Simulation summary

At the r²SCAN+rVV10 level, C32H26F10N2O4 [#2] shows a Bader volume averaged over C sites of 8.7 Å³, a Bader volume averaged over H sites of 6.1 Å³, a Bader volume averaged over O sites of 17.3 Å³, a Bader volume averaged over N sites of 12.9 Å³ and a Bader volume averaged over F sites of 15.9 Å³.